[r2SCAN] BCu2Pd6 in Fm-3m, no. 225: K0 = 171 GPa
[r2SCAN] AlCuNi6 (001) in P4/mmm, no. 123: surface formation energy = 2.32 J m-2